{"compound": "Lu6IrO12", "space_group": "No. 148", "system": "absolute temperature 600 K", "method": "r2SCAN meta-GGA", "median mean free path (MFP) of heat-conducting phonons [nm]": 19, "median group velocity vg of the heat carriers [km s⁻¹]": 2.5, "median τ of heat-carrying phonons [ps]": 5.6}
{"compound": "Lu2GeO5", "space_group": "Pnma", "system": "at 300 K", "method": "r2SCAN meta-GGA", "median mean free path (MFP) of heat-conducting phonons [nm]": 96, "median group velocity vg of the heat carriers [km s⁻¹]": 2.9, "median τ of heat-carrying phonons [ps]": 30}
{"compound": "monoclinic germanium phosphide", "system": "absolute temperature 600 K", "method": "r2SCAN+rVV10", "median mean free path (MFP) of heat-conducting phonons [nm]": 47, "median group velocity vg of the heat carriers [km s⁻¹]": 2.4, "median τ of heat-carrying phonons [ps]": 17}
{"compound": "Dy3ReO7", "space_group": "No. 20", "system": "absolute temperature 300 K", "method": "r2SCAN meta-GGA", "median mean free path (MFP) of heat-conducting phonons [nm]": 33, "median group velocity vg of the heat carriers [km s⁻¹]": 2.7, "median τ of heat-carrying phonons [ps]": 12}
{"compound": "CuGa3As2Se2", "space_group": "No. 115", "system": "absolute temperature 300 K", "method": "r2SCAN meta-GGA", "median mean free path (MFP) of heat-conducting phonons [nm]": 140, "median group velocity vg of the heat carriers [km s⁻¹]": 2.3, "median τ of heat-carrying phonons [ps]": 55}
{"compound": "Ag2MgSiTe4", "space_group": "No. 121", "system": "absolute temperature 300 K", "method": "r2SCAN+rVV10", "median mean free path (MFP) of heat-conducting phonons [nm]": 12, "median group velocity vg of the heat carriers [km s⁻¹]": 1.5, "median τ of heat-carrying phonons [ps]": 9.0}
{"compound": "spinel MnCr2S4", "space_group": "Fd-3m", "system": "at 600 K", "method": "r2SCAN meta-GGA", "median mean free path (MFP) of heat-conducting phonons [nm]": 57, "median group velocity vg of the heat carriers [km s⁻¹]": 3.1, "median τ of heat-carrying phonons [ps]": 16}
{"compound": "Cu2B2Se3S", "space_group": "No. 5", "system": "absolute temperature 300 K", "method": "r2SCAN meta-GGA", "median mean free path (MFP) of heat-conducting phonons [nm]": 130, "median group velocity vg of the heat carriers [km s⁻¹]": 3.0, "median τ of heat-carrying phonons [ps]": 37}
{"compound": "manganese tetrafluoride (MnF4)", "space_group": "No. 14", "system": "absolute temperature 300 K", "method": "r2SCAN+U+rVV10", "median mean free path (MFP) of heat-conducting phonons [nm]": 12, "median group velocity vg of the heat carriers [km s⁻¹]": 2.1, "median τ of heat-carrying phonons [ps]": 5.7}
{"compound": "NiGa2Se4", "space_group": "No. 164", "system": "absolute temperature 600 K", "method": "r2SCAN+rVV10", "median mean free path (MFP) of heat-conducting phonons [nm]": 22, "median group velocity vg of the heat carriers [km s⁻¹]": 2.1, "median τ of heat-carrying phonons [ps]": 9.9}
{"compound": "LaCoSeO6", "space_group": "P312", "system": "at 300 K", "method": "r2SCAN+U", "median mean free path (MFP) of heat-conducting phonons [nm]": 21, "median group velocity vg of the heat carriers [km s⁻¹]": 3.0, "median τ of heat-carrying phonons [ps]": 8.4}
{"compound": "NbSb3O8", "space_group": "Pc", "system": "at 300 K", "method": "r2SCAN meta-GGA", "median mean free path (MFP) of heat-conducting phonons [nm]": 15, "median group velocity vg of the heat carriers [km s⁻¹]": 2.5, "median τ of heat-carrying phonons [ps]": 6.6}